[r²SCAN] GeSi₅VW₂ in I4mm, substitutional molybdenum on the vanadium site (Mo_V), 1 out of 4: density of electronic states g(E) within roughly 0.4 eV on either side of the Fermi level = 0.230 states/eV per atom
[SG4] hafnium mononitride (HfN) in P6₃/mmc: density of electronic states g(E) within roughly 0.4 eV on either side of the Fermi level = 0.157 states/eV per atom